DFT results

formula & symmetry & theory & distance to the next valence band [eV] \\
\hline
monoclinic C₂₂H₁₇P & P2₁, monoclinic & r2SCAN+rVV10 & 0.00 \\
cubic Na₃AuO & Pm3̄m, cubic & r2SCAN & 0.22 \\